Q: What does r2SCAN+U give for Ca1 Mn2 O6 Pu1 in Cm?
A: The 3d-projected local density of states at the Fermi level per eV per calcium atom is 0.013, the 3d-projected local density of states at the Fermi level per eV per manganese atom is 0.26, the 6d-projected local density of states at the Fermi level per eV per plutonium atom is 0.041, the 5f-projected local density of states at the Fermi level per eV per plutonium atom is 2.79 and the 2p-projected local density of states at the Fermi level per eV per oxygen atom is 0.11.

Q: What does r2SCAN meta-GGA give for Ga2 Ir1 O6(10-11) surface in P321?
A: The surface formation energy is 0.99 J/m2.